Simulation summary

La3NS3 (Pnma, orthorhombic) by r²SCAN → highest phonon frequency 513 cm-1, highest longitudinal phonon frequency at gamma 513 cm-1, mean phonon frequency 194 cm-1, Debye temperature of the mean phonon frequency 372 K, widest phonon gap 44 cm-1, zero point energy 36.1 meV/atom
cubic Laves phase LaAl2 (Fd-3m, cubic) by r²SCAN → highest phonon frequency 312 cm-1, mean phonon frequency 177 cm-1, Debye temperature of the mean phonon frequency 339 K, widest phonon gap 53 cm-1, zero point energy 32.9 meV/atom, isochoric specific heat at 298 K 0.363 J/(g K) [lab value: Debye temperature 331 K (calorimetric)]